DFT results

monoclinic Tl2AgCu2Br6 (space group No. 12) by r²SCAN+rVV10 → energy above hull 63 meV/atom, cohesive energy 2.83 eV/atom, states at Fermi level 0.28 per eV per atom, unenhanced Sommerfeld coefficient 7.3 mJ/(mol K²), density 5.91 g/cm³, formation energy with spin-orbit coupling -0.521 eV/atom
rhombohedral PaH2Cl2 (space group No. 166) by r²SCAN+rVV10 → energy above hull 0.0 meV/atom, cohesive energy 4.20 eV/atom, states at Fermi level 0.10 per eV per atom, unenhanced Sommerfeld coefficient 1.15 mJ/(mol K²), density 6.13 g/cm³, formation energy with spin-orbit coupling -1.368 eV/atom
Cu3Au-type PtNi3, +0.5% isotropic strain within the (001) plane by PBEsol+DMFT → electronic heat capacity coefficient γ 41.40 mJ/(mol K²)
a-Al0.54Hf0.32Zr0.14O1.73 by r²SCAN+rVV10 (remark: a learned potential made the glass) → vibrational entropy at 300 K 1.98 k_B per atom, zero-point energy 79.3 meV/atom
tetragonal BaPtSi3 (space group No. 107) by PBEsol + spin-orbit coupling → superconducting gap 0.15 meV, gap spread 47 %, London penetration depth 55 nm, coherence length 630 nm, Sommerfeld coefficient with phonon enhancement 5.9 mJ/(K² mol of formula units), states of both spins at Fermi level 0.34 per eV per atom [lab value: Sommerfeld coefficient = 5.7 mJ/(mol K²) (BaNiSn3 type, heat capacity)]
cubic ScMgPdAu (space group No. 216) by r2SCAN → energy above hull 5 meV/atom, cohesive energy 4.12 eV/atom, states at Fermi level 0.51 per eV per atom, unenhanced Sommerfeld coefficient 4.80 mJ/(mol K²), density 8.79 g/cm³, formation energy with spin-orbit coupling -0.815 eV/atom
tetragonal PtCu5Au4 (space group No. 123) by r2SCAN → energy above hull 6 meV/atom, cohesive energy 3.97 eV/atom, states at Fermi level 0.29 per eV per atom, unenhanced Sommerfeld coefficient 6.9 mJ/(mol K²), density 15.12 g/cm³, formation energy with spin-orbit coupling -0.094 eV/atom
CaPt2ZnSi2 (space group P-3m1) by r2SCAN → energy above hull 82 meV/atom, cohesive energy 4.82 eV/atom, states at Fermi level 0.28 per eV per atom, unenhanced Sommerfeld coefficient 3.90 mJ/(mol K²), density 8.71 g/cm³, formation energy with spin-orbit coupling -0.761 eV/atom
a-Ge0.34Te0.3S0.36 by r²SCAN+rVV10 (remark: a learned potential made the glass) → vibrational entropy at 300 K 4.55 k_B per atom, zero-point energy 32.1 meV/atom
rhombohedral Sr4Th3UN8 (space group No. 166) by r2SCAN → energy above hull 9 meV/atom, cohesive energy 5.80 eV/atom, states at Fermi level 0.32 per eV per atom, unenhanced Sommerfeld coefficient 12.0 mJ/(mol K²), density 8.18 g/cm³, formation energy with spin-orbit coupling -1.509 eV/atom
tetragonal CaLa2Bi2 (space group No. 127) by r²SCAN, harmonic → ratio of the lowest phonon gap's upper edge to its lower (1 if there is no gap) by r2SCAN 1.21, zero-point energy by r2SCAN 17.8 meV per atom, vibrational entropy at 298 K by r2SCAN 232.0 J/(mol K)
monoclinic FeCoAs4 (space group No. 10) by r²SCAN+DMFT at 600 K with a fixed double counting → magnetic ions' share of the states at the poorer edge of the gap by DMFT, taken as 0 if there is no gap or a wide band sets it 0.00 %, electronic heat capacity coefficient by DMFT 11.70 mJ/(mol K²)
YAu2Al2 (space group I4/mmm) by r2SCAN → energy above hull 11 meV/atom, cohesive energy 4.41 eV/atom, states at Fermi level 0.43 per eV per atom, unenhanced Sommerfeld coefficient 5.10 mJ/(mol K²), density 9.07 g/cm³, formation energy with spin-orbit coupling -0.818 eV/atom
tetragonal Ta2Fe5SiB2 (space group No. 127) by r2SCAN → energy above hull 96 meV/atom, cohesive energy 5.98 eV/atom, states at Fermi level 0.29 per eV per atom, unenhanced Sommerfeld coefficient 6.9 mJ/(mol K²), density 10.95 g/cm³, formation energy with spin-orbit coupling -0.355 eV/atom
Fe3AlGe2 (space group P6/mmm) by PBEsol+DMFT → electronic heat capacity coefficient γ 96.54 mJ/(mol K²)
hexagonal Hf3Rh2Al3 (space group No. 189) by r2SCAN → energy above hull 106 meV/atom, cohesive energy 5.79 eV/atom, states at Fermi level 0.40 per eV per atom, unenhanced Sommerfeld coefficient 7.52 mJ/(mol K²), density 9.51 g/cm³, formation energy with spin-orbit coupling -0.701 eV/atom